DFT results

Sr3In2P4 [#58], electrons as charge carriers
functional: r2SCAN+SOC
remark: The undoped crystal's own electrons and holes change the coefficient by 10 μV/K or more up to 10¹⁸ per cm³ at 900 K, and the second set's often at heavier doping and lower temperature too. Those values hang on the gap, and on giving electrons and holes the same relaxation time. r2SCAN usually makes a gap too narrow. HSE06 gives these bands a gap of 1.33 eV
highest power factor over relaxation time (300 K): 8.2 ×10¹⁰ W/(m K² s)
highest power factor over relaxation time (600 K): 20 ×10¹⁰ W/(m K² s)
highest power factor over relaxation time (900 K): 29 ×10¹⁰ W/(m K² s)

Pb3CdSTe3 [#160]
functional: PET-OMAD-S (machine-learned potential)
shear modulus (Hill average): 18.98 GPa
Young's modulus (Hill average): 50.04 GPa
elastic constant C11: 67.94 GPa
elastic constant C12: 33.08 GPa
elastic constant C13: 36.51 GPa
elastic constant C33: 64.95 GPa

ordered Sr0.5Ca0.5Ag [#38]
functional: DFT (r2SCAN)
colour CIELAB (L*): 85
colour CIELAB (a*): 0.00
colour CIELAB (b*): 2
colour CIELAB (C*): 2

Ga2TiO5 [#15], valence-band holes
functional: HSE06+SOC
Seebeck coefficient at 600 K (doping 1e+18 per cm³): 788 μV/K
Seebeck coefficient at 600 K (doping 1e+19 per cm³): 590 μV/K
Seebeck coefficient at 600 K (doping 1e+20 per cm³): 392 μV/K
Seebeck coefficient at 600 K (doping 1e+21 per cm³): 203 μV/K

CaY2Ag2 [#127]
functional: DFT (r2SCAN)
permittivity at 633 nm (ε1): -8.7
permittivity at 633 nm (ε2): 9.4

C6H4BrPO2 [#1], at 2 GPa
functional: PBEsol+D3(BJ)
computed band gap: 2.57 eV

Y3Cu2Ga7 [#65]
functional: DFT (r2SCAN)
energy of formation: -0.58 eV/atom

Li2PdNpO6 [#146]
functional: DFT (r2SCAN)
energy above hull: 53 meV/atom
cohesive energy: 4.90 eV/atom
density: 6.92 g/cm³
formation energy with spin-orbit coupling: -2.064 eV/atom

Hf2Nb9Tc [Pmm2]
functional: linear response in PBEsol, with spin-orbit coupling
electron-phonon coupling λ, with spin-orbit coupling: 1.16

LiAs3O8 [#12], (001) biaxial strain, ε∥ = +3%, ε⊥ = 0
functional: evGW@r2SCAN
computed band gap: 4.41 eV

Zr3Ge4 [#63]
functional: MACE-MPA-0 (machine-learned potential)
shear modulus (Hill average): 72.51 GPa
Young's modulus (Hill average): 180.1 GPa
Poisson's ratio (Hill average): 0.242
longitudinal speed of sound in a polycrystal: 5.466 km/s
transverse speed of sound in a polycrystal: 3.188 km/s
elastic Debye temperature: 396.2 K

ordered Ga0.75Al0.25N [#8], valence-band holes
functional: r2SCAN+SOC
highest power factor over relaxation time (300 K): 15 ×10¹⁰ W/(m K² s)
highest power factor over relaxation time (600 K): 42 ×10¹⁰ W/(m K² s)
highest power factor over relaxation time (900 K): 68 ×10¹⁰ W/(m K² s)

LuCd4O(BO3)3 [#8], at the r²SCAN equilibrium geometry
functional: an optimally tuned hybrid with spin-orbit coupling
computed least direct gap: 4.80 eV

Nb5VSn2 [#115]
functional: HISS+SOC
density of states within about 0.2 eV of the Fermi level: 0.973 states/eV per atom

TiO2 (112) (I41/amd)/tetragonal Ba4Sb2O (001)
functional: r2SCAN+rVV10
work of separation: 0.753 J/m²
shortest distance across: 2.67 Å
interface dipole: 1.49 eV

Rb5AsS4F2 [#38]
functional: r2SCAN+rVV10
energy above hull: 79 meV/atom
cohesive energy: 3.38 eV/atom
density: 3.00 g/cm³

AgSc2S4 [Fd-3m]
functional: DFT (r2SCAN)
colour CIELAB (L*): 44
colour CIELAB (a*): 4
colour CIELAB (b*): -15
colour CIELAB (C*): 16

LaPtCu2Ga2 [#65]
functional: DFT (r2SCAN)
unscreened plasma energy of free electrons: 5.31 eV
least unscreened plasma energy over polarisations: 4.60 eV
lowest plasmon: 13.84 eV
plasmonic quality −ε1/ε2 at 633 nm: 0.37
sunlight absorbed by an opaque piece: 38 %
daylight through a 10 nm film: 34 %

cotunnite-type CaF2
functional: r2SCAN+rVV10
density: 3.58 g/cm³
energy above competing phases: 24 meV/atom
cohesive energy: 5.59 eV/atom
experiment: CaF2 (Fm-3m): cohesive energy = 1548 kJ/mol, or 5.348 eV per atom (enthalpy of atomization); CaF2 (fluorite, Fm-3m): density = 3.2 g/cm³

LiMg6Ga3 [#186]
functional: DFT (r2SCAN)
energy of formation: -0.12 eV/atom

La3AsS5Br2 [#9]
functional: r2SCAN+rVV10
energy of formation: -2.00 eV/atom

KNbPdTe3 (001) [#11], outermost layer Te, subsurface Te and Nb
functional: r2SCAN+rVV10
work function: 4.76 eV

MgPaF6 [I4/m]
functional: DFT (r2SCAN)
mean electron mass: 26.00 m_e

NaAu3Ga2Al2S8 [#55]
functional: r2SCANh
computed least direct gap: 2.91 eV
computed band gap with spin-orbit coupling: 2.81 eV
density: 4.97 g/cm³
energy above competing phases: 37 meV/atom